DFT results

In experiments on Be (P63/mmc) at ambient pressure, the standard entropy is 2.28 cal/(mol K). Within PET-OMAD-S (machine-learned potential), Be in P63/mmc (at 4.5 GPa) is found to have a S at 298.15 K of 8.332 J/(mol K).
When TaN (phase not stated) is measured, the standard entropy is 42.7 J/(mol K) (298 K). theta-tantalum nitride (TaN) was studied in PBEsol, where its S at 298.15 K equals 33.72 J/(mol K).
In the lab, SiO2 (P42/mnm) shows a standard entropy of 6.13 cal/(mol K) (stishovite, 298 K). Within PBEsol, stishovite (SiO2) in P42/mnm is found to have a S at 298.15 K of 25.440 J/(mol K).
BeHfSi in P6_3/mmc was studied in PBEsol, where its S at 298.15 K equals 62.28 J/(mol K).